Calculated properties

With r²SCAN+rVV10, we obtain for In2Ba6OF in Fm-3m a F-site Vzz of 0.00 ×10²¹ V/m². With r²SCAN+rVV10 with HSE06 band edges, we obtain for a hydrogen monovacancy in Cd(CH4N2S)2(SCN)2·2H2O in P-1 (on the 2i (0.07, 0.38, 0.34) site) (remark: further charges may be stable) a (+/0) CTL above the VBM of 0.42 eV, a (+/0) CTL below the CBM of 4.31 eV, a (0/-) CTL above the VBM of 1.46 eV and a (0/-) CTL below the CBM of 3.27 eV. Calculations on zinc at the lithium position in Li2PtI6O18 in P3 (site at 0 0 0, multiplicity 1, Wyckoff letter a) with r²SCAN with HSE06 band edges yield a (+/0) CTL above the VBM of 2.31 eV and a (+/0) CTL below the CBM of 1.23 eV. With r2SCAN, we obtain for the CoTa2HfB3 (130) surface in Cmcm a vacuum work function of 4.40 eV. Calculations on rock-salt thulium antimonide with r²SCAN + spin-orbit coupling (remark: The undoped crystal's own electrons and holes change the coefficient by 10 μV/K or more up to 10²¹ per cm³ at 300 K, up to 10²¹ at 600 K and up to 10²¹ at 900 K, and the second set's often at heavier doping and lower temperature too. Those values, of which some even have their sign reversed, hang on the overlap, and on giving electrons and holes the same relaxation time. r2SCAN can close a real gap. In the DFT code and without spin-orbit coupling, HSE06 gives these bands no gap) yield a S_undoped(300 K) of -7 μV K⁻¹, a S_undoped(600 K) of -13 μV K⁻¹ and a S_undoped(900 K) of -18 μV K⁻¹. With r²SCAN with HSE06 band edges, we obtain for a potassium monovacancy in VK3O3S in P21/m (2e site at (0.72, 0.25, 0.22), most favorable growth conditions for the defect) (remark: further charges may be stable) a formation energy with the Fermi level at midgap of 0.57 eV. With r2SCAN, we obtain for Zr3SnO8 in I-42m an enthalpy of formation of -3.22 eV atom⁻¹. With r²SCAN+rVV10, we obtain for WLuN2 in Pnma a thermal-conductivity-weighted median phonon mean free path at 300 K from r2SCAN BTE calculations of 69.9 nm and a proportion of heat-carrying phonon scattering due to four-phonon interactions in an r2SCAN BTE calculation at 300 K of 3.4 %.